* Li2VO3 (lithium vanadium oxide) (C2/m, #12): r2SCAN+U, quasi-harmonic to first order, at constant pressure, with the electrons' part, if any heat capacity at constant pressure at 300 K by r2SCAN+U 115.2 J/(mol K)
* Ba2Au3Ga6 (P-62m): r²SCAN energy above hull 65 meV/atom, cohesive energy 3.36 eV/atom, states at Fermi level 0.47 per eV per atom, unenhanced Sommerfeld coefficient 12.3 mJ/(mol K²), density 8.44 g/cm³, formation energy with spin-orbit coupling -0.526 eV/atom
* Mg2Pd3Al9 (C2/c): r²SCAN energy above hull 17 meV/atom, cohesive energy 3.88 eV/atom, states at Fermi level 0.21 per eV per atom, unenhanced Sommerfeld coefficient 7.0 mJ/(mol K²), density 4.43 g/cm³
* Sc2NiGa8 (P4/mmm): r²SCAN energy above hull 0.0 meV/atom, cohesive energy 3.71 eV/atom, states at Fermi level 0.29 per eV per atom, unenhanced Sommerfeld coefficient 7.5 mJ/(mol K²), density 6.56 g/cm³
* W-Pt-Ni compound WPt2Ni (I4/mmm, #139): PBEsol+DMFT electronic heat capacity coefficient γ 6.604 mJ/(mol K²)
* PtBi4 (C2/c): r2SCAN+rVV10 energy above hull 81 meV/atom, cohesive energy 3.35 eV/atom, states at Fermi level 0.35 per eV per atom, unenhanced Sommerfeld coefficient 4.15 mJ/(mol K²), density 11.2 g/cm³, formation energy with spin-orbit coupling -0.047 eV/atom
* cubic lanthanum titanium trioxide (LaTiO3), under an applied pressure of 4 GPa: PBEsol+DMFT electronic heat capacity coefficient γ 6.440 mJ/(mol K²)
* HfRh6As4 (P-6m2): r²SCAN energy above hull 79 meV/atom, cohesive energy 5.19 eV/atom, states at Fermi level 0.49 per eV per atom, unenhanced Sommerfeld coefficient 12.5 mJ/(mol K²), density 10.83 g/cm³, formation energy with spin-orbit coupling -0.596 eV/atom
* Ca2HfPt4Ge3 (calcium hafnium platinum germanide) (P-4m2, #115): r²SCAN energy above hull 80 meV/atom, cohesive energy 5.41 eV/atom, states at Fermi level 0.54 per eV per atom, unenhanced Sommerfeld coefficient 12.8 mJ/(mol K²), density 10.9 g/cm³, formation energy with spin-orbit coupling -0.901 eV/atom
* La2PtAu (Amm2): r²SCAN energy above hull 13 meV/atom, cohesive energy 5.32 eV/atom, states at Fermi level 0.82 per eV per atom, unenhanced Sommerfeld coefficient 7.72 mJ/(mol K²), density 10.51 g/cm³, formation energy with spin-orbit coupling -1.074 eV/atom
* SrFe2IrO6(O2) (P-1, #2): r2SCAN+U energy above hull 142 meV/atom, states at Fermi level 0.06 per eV per atom, unenhanced Sommerfeld coefficient 1.8 mJ/(mol K²), density 5.84 g/cm³, formation energy with spin-orbit coupling -1.438 eV/atom
* NbW4 (C2/m): PBEsol+DMFT electronic heat capacity coefficient γ 4.560 mJ/(mol K²)